r2SCAN run on TiNbMo₆ in Amm2, #38 finished: reflectivity at 450 nm = 59 %, reflectivity at 550 nm = 60 %, reflectivity at 633 nm = 60 %, reflectivity at 650 nm = 61 %
r2SCAN run on TiPdIn₂ in P4/mmm, #123 finished: reflectivity at 450 nm = 44 %, reflectivity at 550 nm = 44 %, reflectivity at 633 nm = 46 %, reflectivity at 650 nm = 47 %
r2SCAN run on ordered Mg₀.₅Zn₁.₅PtSi in P3m1, #156 finished: reflectivity at 450 nm = 54 %, reflectivity at 550 nm = 48 %, reflectivity at 633 nm = 46 %, reflectivity at 650 nm = 46 %
r2SCAN run on Ca2CuAu4Al3 in P-4m2 finished: reflectivity at 450 nm = 63 %, reflectivity at 550 nm = 75 %, reflectivity at 633 nm = 75 %, reflectivity at 650 nm = 75 %
r2SCAN run on SrMg₉Ga₂ in I4₁/amd, #141 finished: reflectivity at 450 nm = 79 %, reflectivity at 550 nm = 76 %, reflectivity at 633 nm = 77 %, reflectivity at 650 nm = 77 %
r2SCAN run on MnPdCu₂ in P4/mmm, #123 finished: reflectivity at 450 nm = 59 %, reflectivity at 550 nm = 62 %, reflectivity at 633 nm = 57 %, reflectivity at 650 nm = 57 %
r2SCAN run on RhPt₂Ga₈ in C2/m, #12 finished: reflectivity at 450 nm = 53 %, reflectivity at 550 nm = 56 %, reflectivity at 633 nm = 57 %, reflectivity at 650 nm = 58 %
r2SCAN run on Ca₂Rh₂Sn in Immm, #71 finished: reflectivity at 450 nm = 48 %, reflectivity at 550 nm = 50 %, reflectivity at 633 nm = 47 %, reflectivity at 650 nm = 47 %
r2SCAN+rVV10 run on Ra₄AsBr₄ in C2/m, #12 finished: reflectivity at 450 nm = 13 %, reflectivity at 550 nm = 12 %, reflectivity at 633 nm = 8 %, reflectivity at 650 nm = 8 %
r2SCAN run on Ca₃AgZn₂ in P4/mmm, #123 finished: reflectivity at 450 nm = 53 %, reflectivity at 550 nm = 41 %, reflectivity at 633 nm = 59 %, reflectivity at 650 nm = 66 %
r2SCAN+rVV10 run on hexagonal Ge₂Sb₂Te₅ finished: reflectivity at 450 nm = 74 %, reflectivity at 550 nm = 71 %, reflectivity at 633 nm = 70 %, reflectivity at 650 nm = 69 %
r2SCAN run on FeNi₃ in P-6m2, #187 finished: reflectivity at 450 nm = 62 %, reflectivity at 550 nm = 67 %, reflectivity at 633 nm = 70 %, reflectivity at 650 nm = 70 %